First-principles data

We ran HSE06 on Ag2CuSbO4 (space group P1, triclinic) and found that its volume of the unit cell is 122.6 Å³ and its number of formula units Z is 1. When Ra2HgO2Br2 (space group C2/m, monoclinic) is calculated with r2SCAN+rVV10, the conventional cell volume (Z = 2) is 387.2 Å³. We ran r2SCAN+rVV10 on BaGa2SnS6 (space group C2/c, monoclinic) and found that its unit-cell volume (Z = 4) is 948.8 Å³. When rock-salt CdS is calculated with PBEsol, the unit cell volume (8 atoms) is 158.0 Å³ and the volume per atom is 19.74 Å³. When ZrSSe (space group P3m1, trigonal) is calculated with r2SCAN+D3(BJ), the volume of the conventional unit cell is 72.29 Å³ and the number of formula units Z is 1. When reidite (ZrSiO4) (space group I41/a) is calculated with PET-MAD-S 1.6 (machine-learned potential), the unit cell volume is 236.3 Å³, the number of formula units Z is 4 and the volume per atom is 9.845 Å³. When Rb2NaCrF5 (space group P4/mmm, tetragonal) is calculated with r2SCAN+U+rVV10, the cell volume V (9 atoms) is 150.8 Å³. We ran r2SCAN on Sc8ThGe2S8 (space group Cmcm, orthorhombic) and found that its cell volume (76 atoms) is 1474 Å³. When Pt7Au (space group Fm-3m, cubic) is calculated with EAM (force field), the volume of the conventional unit cell is 489.2 Å³ and the number of formula units Z is 4. When In2GaAlAs3P (space group Cm) is calculated with SevenNet-l3i5 (machine-learned potential), the cell volume V is 412.4 Å³ and the number of formula units Z is 2. When GaAlPSb (space group P3m1, trigonal) is calculated with PBEsol, the cell volume V is 98.06 Å³ and the number of atoms in the cell is 4. We ran HISS+SOC on AuSi (space group P63/mmc, hexagonal) and found that its unit cell volume is 70.07 Å³ and its number of atoms in the cell is 4. We ran PBE on Ru2PtNiGe4 (space group Pm, monoclinic) and found that its unit cell volume is 121.0 Å³, its number of formula units Z is 1 and its volume per atom is 15.13 Å³. We ran PBE+U on FeNi2As2O9 (space group P1, triclinic) and found that its unit-cell volume (Z = 2) is 396.2 Å³. When Zr4NiGa (space group P4/mcc) is calculated with PET-OMat-S (machine-learned potential), the unit cell volume is 233.2 Å³, the number of formula units Z is 2 and the volume per atom is 19.44 Å³. We ran r2SCAN on KIn3S4 (space group I422, tetragonal) and found that its conventional cell volume is 408.6 Å³ and its number of atoms in the cell is 16. We ran PBE on La2Th5O13 (space group R-3m, rhombohedral) and found that its cell volume V (hexagonal axes, Z = 3) is 913.8 Å³ and its volume per atom is 15.23 Å³. When CuCo3Os4O12 (space group Im-3, cubic) is calculated with r2SCAN, the unit cell volume (Z = 2) is 410.8 Å³. When cubic TiAl3 is calculated with r2SCAN, the cell volume is 61.83 Å³ and the number of atoms in the cell is 4. When Li2Cu(CN)3 (space group P3m1, trigonal) is calculated with r2SCAN, the volume of the conventional unit cell is 116.9 Å³ and the number of formula units Z is 1. When Mn4Co2GaSi (space group P-4m2) is calculated with PBEsol (remark: doubtful), the conventional cell volume is 87.87 Å³ and the number of atoms in the cell is 8. When Mg5Cd (space group C2/m, monoclinic) is calculated with PBE, the conventional cell volume (24 atoms) is 535.1 Å³ and the volume per atom is 22.30 Å³. When Li5PS (space group P4/mmm, tetragonal) is calculated with PBEsol, the unit cell volume is 97.06 Å³ and the number of formula units Z is 1. We ran PBEsol on Mn2VCo6Ge3 (space group Immm, orthorhombic) and found that its unit cell volume is 273.8 Å³, its number of atoms in the cell is 24 and its volume per atom is 11.41 Å³. We ran r2SCAN+rVV10 on GaAl31Sb38 (space group R3, rhombohedral) and found that its volume of the unit cell (hexagonal axes) is 6254 Å³ and its number of formula units Z is 3. When Ca5PdAg4 (space group P4/mmm, tetragonal) is calculated with r2SCAN, the unit-cell volume is 242.4 Å³ and the number of formula units Z is 1. When RhCoNi2Al4 (space group Amm2, orthorhombic) is calculated with PBEsol, the cell volume is 192.3 Å³, the number of formula units Z is 2 and the volume per atom is 12.02 Å³. We ran PBEsol on Pt5AlP (space group P4/mmm) and found that its cell volume is 103.4 Å³ and its number of atoms in the cell is 7. When Cu7Al (space group Fm-3m) is calculated with HISS, the conventional cell volume is 389.6 Å³ and the number of formula units Z is 4. When Cs2Hg6S7 (space group P42nm, tetragonal) is calculated with HSEsol, the volume of the conventional unit cell is 806.7 Å³ and the number of formula units Z is 2. We ran r2SCAN+rVV10 on Cs2PdBr4 (space group P4/mmm, tetragonal) and found that its volume of the conventional unit cell (7 atoms) is 285.0 Å³. When K2Te (space group P63/mmc, hexagonal) is calculated with PBEsol, the conventional cell volume is 218.2 Å³ and the number of formula units Z is 2.